First-principles data

Compound	Space group	System	Functional	Remark	Result	observed
Cu2CdSnS4	Pmn21	Co on Sn's site, in the growth that favours it most	r²SCAN with HSE06 band edges	-	defect formation energy of the -1 charge state for EF at the valence band edge 1.59 eV; defect formation energy of the -2 charge state for EF at the valence band edge 2.75 eV	-
C24H34O6	#5	-	r²SCAN+rVV10	-	average Bader volume per C atom 8.9 Å^3; average Bader volume per H atom 6.5 Å^3; average Bader volume per O atom 14.1 Å^3	-
intermetallic MgCuSn	#216	gap: HSE06, wavelength: 193, period: 100, width: 30, height: 150	PBEsol, with independent particles	-	real part of the film's complex refractive index at 193 nm 0.73; extinction coefficient κ of the film at a wavelength of 193 nm 1.82	-
Hf4C3N	Cmmm	-	DFT (PBEsol)	-	electronic DOS in a window of about ±0.2 eV centered on the Fermi energy 0.170 states/eV per atom; Voigt–Reuss–Hill shear modulus 204.1 GPa; Young's modulus (Voigt–Reuss–Hill average) 484.6 GPa; Voigt-Reuss-Hill Poisson ratio ν_VRH 0.188; longitudinal wave velocity of the polycrystalline aggregate 6.346 km s⁻¹; transverse sound velocity vt of the polycrystalline aggregate 3.936 km s⁻¹	-
lanthanum bismuth manganese oxide LaBi3Mn8O20	#6	-	r²SCAN+U	-	electron band mass 4.80 mₑ	-
potassium thallium zinc chloride KTlZnCl4	#11	-	r²SCAN+rVV10	-	n(K 3p) per atom summed over filled states 6.0; occupied K 3p band centre relative to the VBM -11.67 eV; n(Tl 6s) per atom summed over filled states 2.0; occupied Tl 6s band centre relative to the VBM -2.64 eV; n(Tl 6p) per atom summed over filled states 0.7; n(Zn 3d) per atom summed over filled states 10	-
Mg(SH)Cl	#186	-	r²SCAN+rVV10	-	density of states effective mass for electrons 0.43 mₑ; effective conduction band density of states (300 K) 7.2e+18 cm⁻³; splitting between the lowest and second-lowest conduction bands 1.00 eV; hole effective mass 2.3 mₑ; effective hole mass for density of states calculations 5.7 mₑ; 300 K effective density of valence-band states NV 3.4e+20 cm⁻³	-
cubic AlSb(110)/tetragonal CdZnTe2(112) [zincblende (110)] interface	-	-	r²SCAN+rVV10	not checked against measurements	band offset VBM(AlSb) − VBM(CdZnTe2) 0.27 eV; band offset CBM(AlSb) − CBM(CdZnTe2) 0.41 eV	-
Mg2InGa	P4/mmm	-	r2SCAN meta-GGA	-	ħω_p 9.27 eV; root mean square (RMS) electron velocity on the Fermi surface 14.3 ×10⁵ m/s; ρλ 8.49 ×10⁻¹⁶ Ω m²; minimum plasma frequency 8.81 eV; ωp,max 9.48 eV; electrical resistivity times electron mean free path (ρ·λ) for transport along the best axis 8.28 ×10⁻¹⁶ Ω m²	-
TlMgTeI	#156	-	HSE06 hybrid DFT	-	calculated band gap 2.44 eV	-
yttrium iridium oxide YIr2O6	#162	-	r2SCAN meta-GGA	-	theoretical density 8.43 g/cc; E_hull (compound itself excluded from the hull) 70 meV per atom; cohesive energy of the solid 5.59 eV/atom	-
Dy2CuB8O16	P21/c	-	r2SCAN meta-GGA	-	300 K effective density of valence-band states NV 3e+20 cm⁻³; valence-band separation Ev1 − Ev2 within the VBM spin channel 0.00 eV; energy separation between the spin-up and spin-down valence-band maxima 0.29 eV	-
ditellurium pentoxide	#4	-	r2SCAN meta-GGA	-	energy above hull (E_hull) 0.0 meV per atom; cohesive energy of the solid 3.68 eV/atom; theoretical density 5.58 g/cc; SOC-corrected formation energy -0.982 eV/atom	density = 5.69 g/cm³
SiC(110) [F-43m]/monoclinic Ga2O3(100)	-	-	r²SCAN+rVV10	-	work per unit area to separate the interface into two free surfaces 2.19 J/m^2; smallest cross-interface atomic separation 1.69 Å; interface dipole potential 1.58 eV	-
a-Si0.37Sr0.37Al0.26O1.5	-	-	r²SCAN+rVV10	a learned potential made the glass; this method failed its lab check; its conductivities tend to be low	Allen–Feldman thermal conductivity κAF at T = 100 K 0.373 W/(m K); Allen–Feldman thermal conductivity κAF at T = 150 K 0.487 W/(m K); Allen–Feldman thermal conductivity κAF at T = 200 K 0.564 W/(m K); Allen–Feldman thermal conductivity κAF at T = 250 K 0.618 W/(m K); Allen–Feldman thermal conductivity κAF at T = 400 K 0.711 W/(m K); Allen–Feldman thermal conductivity κAF at T = 500 K 0.743 W/(m K)	-
intermetallic Au2InAl3	#115	-	r2SCAN meta-GGA	metallic, and in good metals electrons carry most of the heat	Wiedemann–Franz electronic thermal conductivity at 300 K 100 W/(m K); ratio of bulk to shear moduli (K/G) 2.94; longitudinal acoustic velocity 4.31 km s⁻¹; shear sound velocity 2.08 km s⁻¹; average acoustic velocity 2.34 km s⁻¹; θD 260 K; minimum lattice thermal conductivity 0.65 W/(m K)	-